Computed values

Q: What does r2SCAN+rVV10 give for a CuAu(101) coating on Si-terminated Ti3SiC2(0001) (312 MAX structure)?
A: The interfacial work of separation is 2.77 J/m2, the adhesion energy W_ad (capped at twice the metal's surface energy) is 2.77 J/m2, the Young's contact angle is 13 degrees and the interface spacing is 1.92 Å.

Q: What does r2SCAN give for Y2RhGe3 in #25?
A: The 4d-projected electron count per Y site in the occupied bands is 2.0, the occupied Y 4d band centre relative to E_F is -2.56 eV, the 4d-projected electron count per Rh site in the occupied bands is 8.5, the occupied Rh 4d band centre relative to E_F is -2.51 eV, the 4s-projected electron count per Ge site in the occupied bands is 1.3 and the occupied Ge 4s band centre relative to E_F is -9.09 eV.

Q: What does r2SCAN+rVV10 give for YCl3 in #12?
A: The main component V_zz of the EFG tensor at Y is 1.69 ×10²¹ V/m² and the EFG asymmetry parameter η at the Y site is 0.20.

Q: What does r2SCAN with HSE06 band edges give for Bi on Y's site in YBiO3 in R3c (in the growth that favours it most) (remark: further charges may be stable)?
A: The formation energy in the +2 charge state with the Fermi level at the valence band maximum is -2.41 eV and the formation energy in the +1 charge state with the Fermi level at the valence band maximum is -0.89 eV.

Q: What does r2SCAN+rVV10 give for the (0001) surface of Bi4GeS7 in #164?
A: The surface energy γ is 0.14 J/m2.

Q: What does r2SCAN give for Sc4As3S in Cmmm?
A: The plasma frequency is 3.90 eV, the r.m.s. Fermi speed is 6.99 ×10⁵ m/s, the ρ·λ is 22.7 ×10⁻¹⁶ Ω m², the lowest Drude plasma frequency is 3.87 eV, the maximum plasma frequency is 3.92 eV and the figure of merit ρλ along the optimal transport axis is 22.4 ×10⁻¹⁶ Ω m².

Task: estimate the r2SCAN result for migration of the F interstitial in zinc blende AlAs (q = -1).
Answer: 3D migration energy barrier E_m 1.40 eV

Q: What does r2SCAN give for Fe5Ni3 in Cmmm?
A: The d_NN(Fe–Ni) is 2.37 Å and the Fe–Fe nearest-neighbor distance is 2.45 Å.

Q: What does r2SCAN give for amorphous Zr62Ni21Cu17 (remark: a learned potential made the glass; this method failed its lab check)?
A: The κ_e + κ_ph at 300 K is 5.15 W m⁻¹ K⁻¹, the charge-carrier thermal conductivity at 300 K is 4.53 W m⁻¹ K⁻¹ and the κ_L(300 K) is 0.63 W m⁻¹ K⁻¹.

Task: estimate the HSE06 result for BiScO4 in #65.
Answer: theoretical minimum direct band gap 1.73 eV

Q: What does r2SCAN + SOC give for Co2RuIr2 in P-3m1?
A: The m_orb(Co) for M ∥ c is 0.094 μ_B and the local orbital moment on Co for spin quantisation along the a axis is 0.082 μ_B.

Task: estimate the GAM result for In2CN2O2 in #194.
Answer: theoretical band gap 1.68 eV

Task: estimate the HSE06 result for IrCl6F2 in #14.
Answer: max. abs. magnetic moment per Ir atom (within atomic spheres) 0.48 μ_B

Q: What does r2SCAN with HSE06 band edges give for Pt on the Cd site (Pt_Cd) in CdPtGeO5 in #15 (remark: further charges may be stable)?
A: The no. of unpaired electrons for defect charge 0 is 0.00 and the no. of unpaired electrons for defect charge -1 is 1.

Q: What does HSE06 give for the (100) surface of Mn(H2PO4)2·2H2O in #14 (terminated by a half-occupied layer of O over H, from the bulk band edges)?
A: The CBM depth below vacuum is 2.10 eV.

Q: What does r2SCAN give for La8Ga2Sn in #12?
A: The formation energy is -0.44 eV/atom.

Task: estimate the r2SCAN result for Mg4Pt15Sn in #123.
Answer: 5d-projected electron count per Pt site in the occupied bands 9.1, occupied Pt 5d band centre relative to E_F -3.32 eV, 5s-projected electron count per Sn site in the occupied bands 1.5, occupied Sn 5s band centre relative to E_F -7.77 eV, 5p-projected electron count per Sn site in the occupied bands 2.5 and occupied Sn 5p band centre relative to E_F -5.21 eV

Task: estimate the r2SCAN result for Zr6IrSe2 in P-62m.
Answer: stiffness coefficient c11 210 GPa, stiffness coefficient c12 89.6 GPa, stiffness coefficient c13 93.3 GPa, stiffness coefficient c33 209 GPa and stiffness coefficient c44 75.9 GPa

Task: estimate the HSE12s result for the (001) surface of Ra2GeO4 in #139 (film thickness 20.0 Å).
Answer: theoretical band gap 3.10 eV

Q: What does r2SCAN with HSE06 band edges give for In on the Sc site (In_Sc) in ScInS2 in #166 (growth conditions giving the lowest defect formation energy)?
A: The formation energy in the 0 charge state with the Fermi level at the valence band maximum is 0.50 eV.

Q: What does r2SCAN+rVV10 give for Rb3PbCe2S6 in #12?
A: The 4f-projected electron count per Ce site in the occupied bands is 1.1, the occupied Ce 4f band centre relative to E_F is -0.80 eV, the 3p-projected electron count per S site in the occupied bands is 4.8 and the occupied S 3p band centre relative to E_F is -2.31 eV.

Task: estimate the HSE06 result for CaF2-type NiSi2.
Answer: density of states within about 0.2 eV of the Fermi energy 0.236 states/eV per atom and average Fermi velocity 7.666 10⁵ m/s

Q: What does SevenNet-l3i5+D3(BJ) (machine-learned potential) give for Mg2GeO4 in #164?
A: The lowest zone-centre optic mode frequency (negative when imaginary) is 114.8 cm^-1.

Q: What does r2SCAN+rVV10 shifted to the HSE06 gap give for RbHoMgBr6 in #163?
A: The refractive index perpendicular to the c axis at 589 nm is 1.77 and the refractive index n_c at 589 nm is 1.76.

Task: estimate the r2SCAN with HSE06 band edges result for the H interstitial (H_i) in Mg2(BO3)F in #62 (growth conditions giving the lowest defect formation energy).
Answer: formation energy in the +1 charge state with the Fermi level at the valence band maximum -2.18 eV and formation energy in the -1 charge state with the Fermi level at the valence band maximum 6.12 eV

Q: What does HSE06 + SOC give for electrons in YBiMg2O6 in R3?
A: The peak relaxation-time-normalized power factor at 300 K is 2.9 ×10¹⁰ W/(m K² s), the peak relaxation-time-normalized power factor at 600 K is 7.5 ×10¹⁰ W/(m K² s) and the peak relaxation-time-normalized power factor at 900 K is 12 ×10¹⁰ W/(m K² s).

Task: estimate the r2SCAN result for Tm6TeO12 in #148.
Answer: energy separation between the two highest valence bands 0.00 eV

Q: What does r2SCAN give for the (10-11) surface of Sr2NiPd3 in R-3m (no spin)?
A: The vacuum work function is 2.51 eV.

Q: What does r2SCAN give for Lu2S3 in #167?
A: The wavenumber of the highest-lying longitudinal polar phonon is 338 cm^-1.

Task: estimate the r2SCAN+rVV10 result for C5H6O6U in #14.
Answer: hull distance 128 meV per atom, crystal binding energy relative to isolated atoms 5.35 eV/atom, mass density 3.53 g/cm3 and heat of formation with spin-orbit effects included -1.152 eV/atom

Task: estimate the PET-OMat-S (machine-learned potential) result for AuInPd2 in P4/mmm (remark: without LO-TO splitting).
Answer: highest phonon wavenumber at q = 0 (without LO–TO splitting) 156 cm^-1

Q: What does r2SCAN+rVV10 give for ZrSnSe4 in #44?
A: The conduction-band effective mass is 0.41 m₀.